With r2SCAN, we obtain for Zr4CSb2N (space group #164) an EFG Vzz (N) of -0.49 ×10²¹ V/m², an asymmetry parameter η of the N EFG tensor of 0.00, a N quadrupolar coupling magnitude of 0.242 MHz and a highest nuclear quadrupole resonance frequency of nitrogen of 0.182 MHz.